DFT results

Q: What does r2SCAN give for In3ZnMg6 (P2_1/m)?
A: The energy above hull is 49 meV/atom, the cohesive energy is 1.98 eV/atom, the states at Fermi level is 0.37 per eV per atom, the unenhanced Sommerfeld coefficient is 8.7 mJ/(mol K²) and the density is 4.28 g/cm³.

Task: estimate the PET-MAD, harmonic, on a structure that the potential relaxed and DFT didn't result for SrInO4N (P-1).
Answer: ratio of the lowest phonon gap's upper edge to its lower (1 if there is no gap) by a learned potential 1.53, zero-point energy by a learned potential 69.6 meV per atom and vibrational entropy at 298 K by a learned potential 164.5 J/(mol K)

Q: What does PBEsol+DMFT give for Sn4CuCo (P4/mmm)?
A: The electronic heat capacity coefficient γ is 7.356 mJ/(mol K²).

Task: estimate the PBEsol+DMFT result for Ru2IrRhCo (C2/c).
Answer: electronic heat capacity coefficient γ 18.470 mJ/(mol K²)

Task: estimate the r2SCAN+rVV10 result for amorphous Hf0.51La0.29Sc0.2OxNy (N/(N+O) = 0.5) (remark: a learned potential made the glass).
Answer: vibrational entropy at 300 K 2.68 k_B per atom and zero-point energy 61.9 meV/atom

Task: estimate the r2SCAN result for FeSiB (C2/m).
Answer: energy above hull 58 meV/atom, cohesive energy 5.35 eV/atom, states at Fermi level 0.09 per eV per atom, unenhanced Sommerfeld coefficient 0.66 mJ/(mol K²) and density 5.25 g/cm³

Task: estimate the r2SCAN result for Pt9CoMg2 (P4/mmm).
Answer: energy above hull 0.0 meV/atom, cohesive energy 5.40 eV/atom, states at Fermi level 0.76 per eV per atom, unenhanced Sommerfeld coefficient 21.5 mJ/(mol K²), density 17.29 g/cm³ and formation energy with spin-orbit coupling -0.437 eV/atom

Q: What does PBEsol+DMFT give for ScTiFe4 (F-43m)?
A: The electronic heat capacity coefficient γ is 45.882 mJ/(mol K²).

Q: What does r2SCAN give for ZnIr2Ge (P4/mmm)?
A: The energy above hull is 112 meV/atom, the cohesive energy is 5.08 eV/atom, the states at Fermi level is 0.31 per eV per atom, the unenhanced Sommerfeld coefficient is 2.92 mJ/(mol K²), the density is 15.71 g/cm³ and the formation energy with spin-orbit coupling is -0.156 eV/atom.

Task: estimate the r2SCAN result for In14Co7Zr9 (Fm-3m).
Answer: isochoric heat capacity (50 K) 264 J/(mol K), isochoric heat capacity (100 K) 531 J/(mol K), isochoric heat capacity (200 K) 681 J/(mol K), isochoric heat capacity (298 K) 717 J/(mol K), isochoric heat capacity (600 K) 741 J/(mol K) and isochoric heat capacity (1000 K) 744 J/(mol K)

Task: estimate the r2SCAN result for Nb3AuGa2 (Cmmm).
Answer: energy above hull 85 meV/atom, cohesive energy 5.03 eV/atom, states at Fermi level 0.39 per eV per atom, unenhanced Sommerfeld coefficient 5.46 mJ/(mol K²), density 10.18 g/cm³ and formation energy with spin-orbit coupling -0.309 eV/atom

Task: estimate the r2SCAN result for Mg2Zn3Sn (P63/mmc).
Answer: energy above hull 82 meV/atom, cohesive energy 1.92 eV/atom, states at Fermi level 0.30 per eV per atom, unenhanced Sommerfeld coefficient 4.20 mJ/(mol K²), density 5.21 g/cm³ and formation energy with spin-orbit coupling -0.074 eV/atom

Task: estimate the r2SCAN result for Ga2Ru3Mn (Cmmm).
Answer: energy above hull 20 meV/atom, cohesive energy 4.95 eV/atom, states at Fermi level 0.46 per eV per atom, unenhanced Sommerfeld coefficient 6.54 mJ/(mol K²) and density 10.26 g/cm³

Task: estimate the PBEsol result for GaNiP (F-43m).
Answer: lowest optical phonon at the zone centre (negative if imaginary) 218.5 cm⁻¹, mean linear thermal expansion coefficient at 300 K 12.66 10⁻⁶/K, mean Grüneisen parameter at 300 K 1.897, heat capacity at constant pressure at 300 K 70.92 J/(mol K) and entropy at 298.15 K 90.18 J/(mol K)

Q: What does PBEsol give for RhPt (R-3m)?
A: The entropy at 298.15 K is 72.00 J/(mol K).

Task: estimate the r2SCAN result for pyrochlore Ti2Tm2O7.
Answer: isochoric heat capacity (50 K) 45 J/(mol K), isochoric heat capacity (100 K) 95 J/(mol K), isochoric heat capacity (200 K) 172 J/(mol K), isochoric heat capacity (298 K) 212 J/(mol K), isochoric heat capacity (600 K) 255 J/(mol K) and isochoric heat capacity (1000 K) 267 J/(mol K)